DFT-PBE run on AlRe₂ (space group I4/mmm) finished: volume of the conventional unit cell = 86.76 Å³, number of formula units Z = 2
rev-vdW-DF2 run on 1T-zirconium diselenide finished: volume of the unit cell (Z = 1) = 75.45 Å³
DFT-r2SCAN run on TiWPtCu (space group Pmmm) finished: conventional cell volume (4 atoms) = 57.84 Å³, volume per atom = 14.46 Å³
DFT-PBEsol run on Au₂Mn (space group I4/mmm) finished: cell volume V (6 atoms) = 95.94 Å³, volume per atom = 15.99 Å³
r²SCAN+rVV10 run on BiBrCdSe₂ (space group Pnma) finished: volume of the conventional unit cell = 541.2 Å³, number of formula units Z = 4
r²SCANh run on Cd₃MgSe₂Te₂ (space group P3m1) finished: volume of the conventional unit cell = 251.3 Å³, number of formula units Z = 1
PET-OMat-S+D3(BJ) (machine-learned potential) run on trigonal Te (space group P3121) finished: unit-cell volume (3 atoms) = 98.21 Å³
DFT-PBEsol run on BaIO₆Rh (space group P312) finished: unit cell volume = 136.2 Å³, number of formula units Z = 1
DFT-PBE run on C₂TiV (space group P4/mmm) finished: conventional cell volume = 38.35 Å³, number of atoms in the cell = 4
MACE-MPA-0 (machine-learned potential) run on CoMgO₈Ti₄ (space group F4̄3m) finished: cell volume V = 625.5 Å³, number of atoms in the cell = 56
r²SCAN+U run on YMoO3 (space group R3c) finished: volume of the conventional unit cell (hexagonal axes, 30 atoms) = 390.9 Å³, volume per atom = 13.03 Å³
PET-OMat-S (machine-learned potential) run on RuRh (space group R-3m) finished: unit cell volume (hexagonal axes) = 83.44 Å³, number of atoms in the cell = 6
revPBE run on Mo₇N₈W (space group Cm) finished: conventional cell volume = 328.6 Å³, number of formula units Z = 2
r²SCAN+rVV10 run on γ''-NbNi₃ finished: unit cell volume = 95.52 Å³, number of formula units Z = 2
AM05 run on CuInSO (space group C2/m) finished: volume of the unit cell = 282.9 Å³, number of atoms in the cell = 16
DFT-r2SCAN run on Pt₃Si₅Sr₂ (space group Ibam) finished: conventional cell volume (Z = 4) = 724.8 Å³